Calculated properties

With r²SCAN with independent particles and HSE06's gap, we obtain for Zn4Sn2SeS3Cl8 (space group P2/c) (gap: HSE06, wavelength: 589, thickness: 500) an α(589 nm) of 0.00 per μm, a maximum theoretical power conversion efficiency (PCE) of a solar absorber layer 500 nm thick of 7.1 % and an electronic contribution to the relative permittivity at the independent-particle level of 3.88.